DFT results

At the r2SCAN+U level, orthorhombic PuSr2CsO5 (#71) shows a size of the spin moment per plutonium atom with spin-orbit interaction included of 2.57 μ_B.
At the r2SCAN+rVV10 level, an Ag(111)/Pd3Te2(110) stack shows an interfacial work of separation of 1.80 J/m2, a minimum interfacial distance of 2.67 Å and a CPD of -0.542 eV.
According to HSE06 hybrid DFT, Ta incorporated on the Ba sublattice in rhombohedral BiBaO3 (substituted fraction x = 1/8) (remark: doubtful: it includes the strain energy of another functional's geometry) has a ΔE_sub of -1.21 eV.
At the DFT (PBEsol) level, tetragonal PbAg2BeSe4 (#82) shows a lowest zone-center optical phonon frequency (negative if imaginary) of 29.30 cm-1.
According to r2SCAN+rVV10, amorphous Zn70Sn30 oxide (remark: a learned potential made the glass) has a gravimetric density of 6.049 g/cc, a Young's modulus of 108.366 GPa, an average cation CN of 4.758, a mean bond distance of 2.022 Å and an energy of formation from the elements of -1.641 eV atom⁻¹.
According to r2SCAN+rVV10, orthorhombic PtSbP (#61) (non-spin-polarized) has a formation energy per atom of -0.57 eV atom⁻¹.
According to r2SCAN meta-GGA, trigonal AlInSb2 (#156) (under biaxial strain of -0.75% in the (0001) plane) has an a of 4.453 Å, a lattice constant c of 7.429 Å, a volumetric mass density of 5.016 g/cc, a mean NN distance of 2.712 Å, a d_min(Sb–first shell) of 2.678 Å and a longest Sb bond length in the first coordination shell of 2.836 Å.
According to r2SCAN meta-GGA, the (112) surface of BaSr2AlO4F (I4/mcm) (ending in half a plane of Al2F2 over O, from the bulk band edges) has a VBM depth below vacuum of 4.96 eV.
At the HSE06 hybrid DFT level, B incorporated on the C sublattice in 4H-SiC (2a (0, 0, 0.19)) (remark: further charges may be stable) shows a (0/-) level relative to the valence band maximum of 0.63 eV and a (0/-) level's depth below the conduction band minimum of 2.51 eV. Experiment gives SiC (4H, P63mc) a defect level above the valence band of 0.29 eV (for B, acceptor) and a defect level above the valence band of 300 meV (for B, acceptor, shallowest level).
According to LDA (VWN), CrIr3 (Pm-3m) (+1.5% biaxial strain in the (110) plane) has a net magnetization of 0.29 μ_B/atom.
According to r2SCAN meta-GGA, CaB2TeO6 (P21/c) has a cell volume per atom of 12.4 Å³ per atom.
According to r2SCAN meta-GGA, Ta4ZnGe (P4/mcc) has a ρ × λ (worst axis) of 24.9 ×10⁻¹⁶ Ω m².
At the HSE06 hybrid DFT level, rhombohedral Co10Ge3O16 (#166) shows a calculated energy band gap of 3.24 eV.
According to r2SCAN meta-GGA, MnPdAu (Cm) has a density of states at the Fermi energy of 0.31 per eV per atom.
At the r2SCAN+rVV10 level, monoclinic C4H7O3N (#7) shows a ΔE_hull of 105 meV per atom, a cohesive energy of the solid of 4.63 eV atom⁻¹ and a volumetric mass density of 1.45 g/cc.
At the HSE06 hybrid DFT level, gaudefroyite (Ca4Mn3O15B3C) shows a calculated smallest direct band-gap energy E_g,dir of 3.52 eV.
According to r2SCAN+U+rVV10, rhombohedral Mn3Ag4CsCl12 (#155) has a number of electrons in occupied 3p states per Cl atom of 5.6 and a centroid of the occupied Cl 3p PDOS (E_F = 0) of -2.70 eV.
At the r2SCAN+D3(BJ) level, a freestanding sheet of trigonal Al2Mg2Se5 (#164) (2 monolayers) shows a cleavage energy of 0.25 J/m2.
At the r2SCAN+rVV10 level, a Bi(0001)/Mg4Ta2O9(0001) stack shows a minimum interfacial distance of 3.11 Å and an interfacial dipole shift of 0.218 eV.
At the r2SCAN+rVV10 level, amorphous Ta0.61Ti0.26Al0.13O2.24 (remark: a learned potential made the glass) shows a gravimetric density of 6.283 g/cc, a Young's modulus of 92.174 GPa, an average cation CN of 5.321, a mean bond distance of 1.924 Å and an energy of formation from the elements of -3.095 eV atom⁻¹.
According to PET-OMat-S+D3(BJ) (machine-learned potential), trigonal Ga2In4Se5S (#156) (under 4 GPa) has a cell volume per atom of 24.6 Å³ per atom.
At the HSE06+SOC level, electrons in Cd3ZnS4 (P-43m) shows a thermopower at 300 K for a doping level of 1e+18 cm⁻³ of -274 μV/K, a thermopower at 300 K for a doping level of 1e+19 cm⁻³ of -107 μV/K and a thermopower at 300 K for a doping level of 1e+20 cm⁻³ of -28 μV/K.
At the r2SCAN meta-GGA level, rhombohedral AlAuIn5N7 (#160) (fixed In5GaAlN7 cell) shows a calculated energy band gap of 0.00 eV.
At the r2SCAN meta-GGA level, trigonal Cd3Mg3S4Se2 (#156) (under biaxial strain of +1.5% in the (0001) plane) shows an electron effective mass of 0.21 m0.